Calculated properties

r²SCAN gives MgHf2Co2Ir2Al in P-4m2 an energy above the convex hull of 15 meV/atom, a cohesive energy of the solid of 5.93 eV/atom, a DOS at EF of 0.27 per eV per atom, a band value of the electronic specific heat coefficient of 5.04 mJ/(mol K²), a density of 12.53 g/cc and an energy of formation including the spin-orbit interaction of -0.716 eV/atom. PBEsol+DMFT predicts that the (10-10) surface plane of Co2Ga2Ge in P-3m1 (6.8 Å thin film) has a Sommerfeld parameter γ of 13.650 mJ/(mol K²). r²SCAN predicts that Tb6Ni2Sn in Immm (remark: 4f levels left out) has an energy above the convex hull of 39 meV/atom, a DOS at EF of 0.85 per eV per atom, a band value of the electronic specific heat coefficient of 18.00 mJ/(mol K²), a density of 8.58 g/cc and an energy of formation including the spin-orbit interaction of -0.424 eV/atom. r²SCAN gives Na3Cr2ZrS6 in C2/m an energy above the convex hull of 34 meV/atom, a cohesive energy of the solid of 4.20 eV/atom, a DOS at EF of 0.38 per eV per atom, a band value of the electronic specific heat coefficient of 10.9 mJ/(mol K²) and a density of 3.32 g/cc.